r2SCAN gives the (001) face of MnTa5 (space group P4/mmm) (Ta termination above Ta and Ta) a work function of 4.13 eV.
r²SCAN with HSE06 band edges predicts that a tungsten substitutional on germanium in zinc-blende Ge0.5Si0.5 (remark: further charges may be stable) has a transition level above valence band (0/-1) of 0.76 eV, a transition level below conduction band (0/-1) of 0.34 eV and a transition level below conduction band (-1/-2) of 0.05 eV.
r2SCAN gives InCuPd2 (space group P4/mmm) a volume of 15.2 Å³/atom.
r2SCAN gives CoSb2-type IrN2 a strongest infrared line of 848 cm-1, a strongest infrared line's intensity of 198 km/mol, a total infrared intensity of 588 km/mol and a highest polar longitudinal frequency of 860 cm-1.
r2SCAN gives ZnAl4As4S (space group R3m) (-2.4% biaxial strain in the (0001) plane) a hole mass (harmonic mean over directions) of 0.346 m_e, an energy relative to the unstrained cell of 14.01 meV/atom and a mean in-plane stress, positive in tension of -4.337 GPa.
r2SCAN gives Cu2Pd2Ni (space group C2/m) a log moment slope with log volume of 1.18 and a hydrostatic bulk modulus of 174 GPa.
r2SCAN predicts that NbTaCuTe4 (space group Pm) has an interband ε2 (0.5 eV) of 24, an interband ε2 (0.75 eV) of 20, an interband ε2 (1 eV) of 19, an interband ε2 (1.25 eV) of 11, an interband ε2 (1.5 eV) of 7.1 and an interband ε2 (2 eV) of 7.1.
r²SCAN+D3(BJ) predicts that the (010) surface of CaZrO3 (space group Cmcm) (15.5 Å film) has a surface electron affinity of 0.99 eV.
r2SCAN gives Sr4PbO6 (space group R-3c) a formation energy of -2.49 eV/atom.
r²SCAN+rVV10 predicts that ordered Mg0.5Zn0.5Te0.5Se0.5 (space group R3m) has a calculated band gap of 2.15 eV.
r2SCAN gives Sr2YS3 (space group P-3m1) a mean Bader charge (Sr) of 1.46 e, a mean Bader charge (Y) of 1.84 e and a mean Bader charge (S) of -1.59 e.
r2SCAN predicts that Zr3Cu2Ga4 (space group C2/m) has an electrons per atom (filled shells, Ga 4p) of 2.5 and a band centre from the Fermi level (filled shells, Ga 4p) of -2.83 eV.